{"formula": "Ti3MoC3N", "sg": "R3m", "xc": "PET-OMat-S (machine-learned potential)", "remark": "without LO-TO splitting", "highest-frequency Γ mode without LO–TO splitting [1/cm]": 686}
{"formula": "Hf4BiAsP2", "sg": "P-6m2", "xc": "DFT (r2SCAN)", "bulk elastic modulus [GPa]": 132}
{"formula": "D022 VAl3", "case": "electrons in the conduction band", "xc": "r²SCAN+SOC", "remark": "The undoped crystal's own electrons and holes change the coefficient by 10 μV/K or more up to 10²⁰ per cm³ at 300 K, up to 10²¹ at 600 K and up to 10²¹ at 900 K, and the second set's often at heavier doping and lower temperature too. Those values, of which some even have their sign reversed, hang on the overlap, and on giving electrons and holes the same relaxation time. HSE06 gives these bands no gap", "(PF/τ)_max (300 K) [×10¹⁰ W/(m K² s)]": 2.7, "(PF/τ)_max (600 K) [×10¹⁰ W/(m K² s)]": 7.7, "(PF/τ)_max (900 K) [×10¹⁰ W/(m K² s)]": 9.4}
{"formula": "DyAgSn", "sg": "P63mc", "xc": "DFT (r2SCAN)", "remark": "without LO-TO splitting", "highest-frequency Γ mode without LO–TO splitting [1/cm]": 164}
{"formula": "HgS1−xTex (x = 0.381)", "sg": "P3221", "case": "random solid solution", "xc": "hybrid DFT (HSE06)", "calculated electronic band gap [eV]": 1.56}
{"formula": "EuIn2Se2S2", "sg": "Cccm", "xc": "r²SCAN+rVV10", "electron effective mass m* [m₀]": 0.38}
{"formula": "KSnN", "sg": "P63mc", "xc": "DFT (r2SCAN)", "net spin moment [Bohr magnetons per atom]": 0.00}
{"formula": "Sr2TiO4(001) deposited on AgScSe2(10-12)", "xc": "r²SCAN+rVV10 with HSE06 band edges", "band offset VBM(Sr2TiO4) − VBM(AgScSe2) [eV]": -2.98, "band offset CBM(Sr2TiO4) − CBM(AgScSe2) [eV]": -0.80}
{"formula": "CaAtBr", "sg": "C2/m", "xc": "r²SCAN shifted to the HSE06 gap+SOC", "direct-transition absorption onset at α = 1 × 10⁴ cm⁻¹ [eV]": 3.92, "calculated E_onset − Eg [eV]": 0.25, "direct-transition absorption onset at α = 10 × 10⁴ cm⁻¹ [eV]": 4.35, "linear absorption coefficient (direct transitions, 589 nm) [per μm]": 0.00, "maximum theoretical PV efficiency for a 0.5-micrometer-thick absorber (direct absorption only) [%]": 0.1}
{"formula": "WNi3In2", "sg": "P4/mmm", "xc": "DFT (r2SCAN)", "lowest zone-center optical phonon frequency (negative if imaginary) [1/cm]": 80.88}
{"formula": "bixbyite In2O3", "sg": "Ia-3", "case": "substitutional nitrogen impurity at the oxygen site paired with a hydrogen interstitial", "xc": "hybrid DFT (HSE06)", "remark": "N_O–H_i(+6) is lower with its parts further apart; N_O–H_i(+6) may not be converged; the host may rearrange around N_O–H_i(+6)", "metastable charge-state transition level (+6/+5) referenced to the VBM [eV]": 0.29, "metastable charge-state transition level (+6/+5) under the CBM [eV]": 2.31}
{"formula": "Zr2Zn16In", "sg": "R3m", "xc": "DFT (r2SCAN)", "mean Bader charge on zirconium atoms [e]": 1.43, "mean Bader charge on zinc atoms [e]": -0.17, "mean Bader charge on indium atoms [e]": -0.15}